Task: estimate the r2SCAN+U+rVV10 result for KGe2VCl8 [#2].
Answer: effective density of states for holes at T = 300 K 9.5e+19 cm^-3, energy offset ΔE to the next same-spin valence band 0.19 eV and absolute energy difference between the majority- and minority-spin VBMs 0.45 eV

Q: What does DFT (r2SCAN) give for Ba4Nb2TcO12 [R3m]?
A: The effective density of states for holes at T = 300 K is 5.5e+20 cm^-3, the energy offset ΔE to the next same-spin valence band is 1.50 eV and the absolute energy difference between the majority- and minority-spin VBMs is 1.57 eV.

Q: What does r2SCAN+rVV10 give for NiB12H12 [#15]?
A: The effective density of states for holes at T = 300 K is 2.6e+20 cm^-3, the energy offset ΔE to the next same-spin valence band is 0.00 eV and the absolute energy difference between the majority- and minority-spin VBMs is 0.26 eV.

Task: estimate the DFT (r2SCAN) result for Na2LiPdF6 [P21/c].
Answer: effective density of states for holes at T = 300 K 3.1e+20 cm^-3, energy offset ΔE to the next same-spin valence band 0.00 eV and absolute energy difference between the majority- and minority-spin VBMs 1.10 eV

Task: estimate the DFT (r2SCAN) result for KMnTiSe3 [#2].
Answer: effective density of states for holes at T = 300 K 3.5e+20 cm^-3, energy offset ΔE to the next same-spin valence band 0.04 eV and absolute energy difference between the majority- and minority-spin VBMs 0.09 eV

Q: What does DFT (r2SCAN) give for Gd3WO6(BO3) [#173]?
A: The effective density of states for holes at T = 300 K is 1.3e+20 cm^-3, the energy offset ΔE to the next same-spin valence band is 0.00 eV and the absolute energy difference between the majority- and minority-spin VBMs is 0.06 eV.

Task: estimate the r2SCAN+rVV10 result for MgNpCl6 [R-3].
Answer: effective density of states for holes at T = 300 K 1.5e+21 cm^-3, energy offset ΔE to the next same-spin valence band 0.00 eV and absolute energy difference between the majority- and minority-spin VBMs 0.90 eV

Q: What does DFT (r2SCAN) give for Ba5GaRh2O11 [#62]?
A: The effective density of states for holes at T = 300 K is 2.8e+20 cm^-3, the energy offset ΔE to the next same-spin valence band is 0.00 eV and the absolute energy difference between the majority- and minority-spin VBMs is 0.34 eV.

Task: estimate the r2SCAN+rVV10 result for C12H12N10NiO4S2 [#2].
Answer: effective density of states for holes at T = 300 K 6.8e+20 cm^-3, energy offset ΔE to the next same-spin valence band 0.00 eV and absolute energy difference between the majority- and minority-spin VBMs 0.10 eV

Q: What does r2SCAN+U give for NbVO4 [C2221]?
A: The effective density of states for holes at T = 300 K is 2.7e+19 cm^-3, the energy offset ΔE to the next same-spin valence band is 0.00 eV and the absolute energy difference between the majority- and minority-spin VBMs is 2.45 eV.

Q: What does DFT (r2SCAN) give for RbSn(SO4)2 [#147]?
A: The effective density of states for holes at T = 300 K is 2.1e+21 cm^-3, the energy offset ΔE to the next same-spin valence band is 2.55 eV and the absolute energy difference between the majority- and minority-spin VBMs is 2.52 eV.

Q: What does r2SCAN+U give for K4U3MoO12 [I4/mmm]?
A: The effective density of states for holes at T = 300 K is 1.9e+21 cm^-3, the energy offset ΔE to the next same-spin valence band is 0.00 eV and the absolute energy difference between the majority- and minority-spin VBMs is 1.27 eV.

Task: estimate the r2SCAN+U+rVV10 result for RbBa2MnCl8 [#2].
Answer: effective density of states for holes at T = 300 K 2.5e+20 cm^-3, energy offset ΔE to the next same-spin valence band 0.18 eV and absolute energy difference between the majority- and minority-spin VBMs 0.03 eV

Q: What does r2SCAN+U+rVV10 give for Tl2MnBr5 [#8]?
A: The effective density of states for holes at T = 300 K is 9.1e+19 cm^-3, the energy offset ΔE to the next same-spin valence band is 0.15 eV and the absolute energy difference between the majority- and minority-spin VBMs is 0.35 eV.

Q: What does r2SCAN+U give for Mn3OF6 [#1]?
A: The effective density of states for holes at T = 300 K is 2.3e+20 cm^-3, the energy offset ΔE to the next same-spin valence band is 0.21 eV and the absolute energy difference between the majority- and minority-spin VBMs is 1.94 eV.

Task: estimate the r2SCAN+U result for Cs2Ce3Br8 [P-1].
Answer: effective density of states for holes at T = 300 K 2.1e+20 cm^-3 and energy offset ΔE to the next same-spin valence band 0.24 eV

Task: estimate the DFT (r2SCAN) result for Cs2AgPdO4 [#38].
Answer: effective density of states for holes at T = 300 K 1.6e+20 cm^-3, energy offset ΔE to the next same-spin valence band 0.01 eV and absolute energy difference between the majority- and minority-spin VBMs 0.13 eV

Task: estimate the r2SCAN+U result for MgNi4O5(O2)2 [#13].
Answer: effective density of states for holes at T = 300 K 3.9e+19 cm^-3, energy offset ΔE to the next same-spin valence band 0.23 eV and absolute energy difference between the majority- and minority-spin VBMs 0.92 eV

Q: What does DFT (r2SCAN) give for KRaEuWO6 [#216]?
A: The effective density of states for holes at T = 300 K is 1.4e+20 cm^-3, the energy offset ΔE to the next same-spin valence band is 0.00 eV and the absolute energy difference between the majority- and minority-spin VBMs is 0.35 eV.

Q: What does DFT (r2SCAN) give for Ca2CmTaO6 [#7]?
A: The effective density of states for holes at T = 300 K is 5.2e+20 cm^-3, the energy offset ΔE to the next same-spin valence band is 0.00 eV and the absolute energy difference between the majority- and minority-spin VBMs is 0.69 eV.

Q: What does r2SCAN+rVV10 give for GdAtCl2 [#12]?
A: The effective density of states for holes at T = 300 K is 5.4e+20 cm^-3 and the energy offset ΔE to the next same-spin valence band is 0.09 eV.

Q: What does r2SCAN+U give for NiCo2Mn3(PO4)6 [#1]?
A: The effective density of states for holes at T = 300 K is 9.4e+20 cm^-3, the energy offset ΔE to the next same-spin valence band is 0.00 eV and the absolute energy difference between the majority- and minority-spin VBMs is 0.02 eV.

Q: What does r2SCAN+rVV10 give for Na3ScNp2Se6 [#12]?
A: The effective density of states for holes at T = 300 K is 3.1e+19 cm^-3, the energy offset ΔE to the next same-spin valence band is 0.00 eV and the absolute energy difference between the majority- and minority-spin VBMs is 1.65 eV.

Q: What does r2SCAN+U give for K2LiVF6 [#225]?
A: The effective density of states for holes at T = 300 K is 1e+21 cm^-3 and the energy offset ΔE to the next same-spin valence band is 0.00 eV.

Q: What does r2SCAN+U+rVV10 give for CsTlMoBr6 [#163]?
A: The effective density of states for holes at T = 300 K is 9.5e+20 cm^-3, the energy offset ΔE to the next same-spin valence band is 0.00 eV and the absolute energy difference between the majority- and minority-spin VBMs is 0.77 eV.

Q: What does r2SCAN+U+rVV10 give for KMgCrBr6 [P-31c]?
A: The effective density of states for holes at T = 300 K is 7e+20 cm^-3, the energy offset ΔE to the next same-spin valence band is 0.00 eV and the absolute energy difference between the majority- and minority-spin VBMs is 0.10 eV.

Q: What does r2SCAN+U give for SrMo3O6(PO4)2 [#11]?
A: The effective density of states for holes at T = 300 K is 4e+20 cm^-3, the energy offset ΔE to the next same-spin valence band is 0.00 eV and the absolute energy difference between the majority- and minority-spin VBMs is 0.17 eV.

Q: What does r2SCAN+U+rVV10 give for Li2MnBr6 [#162]?
A: The effective density of states for holes at T = 300 K is 1.3e+20 cm^-3, the energy offset ΔE to the next same-spin valence band is 0.00 eV and the absolute energy difference between the majority- and minority-spin VBMs is 0.10 eV.

Q: What does r2SCAN+rVV10 give for Ba2Np3S8 [#12]?
A: The effective density of states for holes at T = 300 K is 4.9e+20 cm^-3, the energy offset ΔE to the next same-spin valence band is 0.00 eV and the absolute energy difference between the majority- and minority-spin VBMs is 0.77 eV.

Task: estimate the DFT (r2SCAN) result for BaCu2(TeO3)2Cl2 [P21].
Answer: effective density of states for holes at T = 300 K 3.1e+20 cm^-3, energy offset ΔE to the next same-spin valence band 0.01 eV and absolute energy difference between the majority- and minority-spin VBMs 0.10 eV

Q: What does r2SCAN+U give for Ra3Fe3TaSi2O14 [#150]?
A: The effective density of states for holes at T = 300 K is 1.9e+20 cm^-3, the energy offset ΔE to the next same-spin valence band is 0.02 eV and the absolute energy difference between the majority- and minority-spin VBMs is 0.15 eV.

Task: estimate the r2SCAN+rVV10 result for Cu3Mg(OH)6Cl2 [#164].
Answer: effective density of states for holes at T = 300 K 1.2e+20 cm^-3, energy offset ΔE to the next same-spin valence band 0.32 eV and absolute energy difference between the majority- and minority-spin VBMs 0.20 eV